{"compound": "TaSb", "space_group": "#198", "method": "r2SCAN", "unit-cell volume [Å³]": 158.9, "number of formula units Z": 4, "volume per atom [Å³]": 19.86}
{"compound": "Ti7Ta2O7N2", "space_group": "#38", "method": "r2SCAN", "unit-cell volume (Z = 2) [Å³]": 377.3}
{"compound": "ordered In0.5Ga0.5N", "space_group": "#6", "method": "SevenNet-0 (machine-learned potential)", "unit-cell volume [Å³]": 221.3, "number of atoms in the cell": 16, "volume per atom [Å³]": 13.83}
{"compound": "Pu2PCl2", "space_group": "#166", "method": "r2SCAN+rVV10", "unit-cell volume (hexagonal axes, Z = 3) [Å³]": 396.6}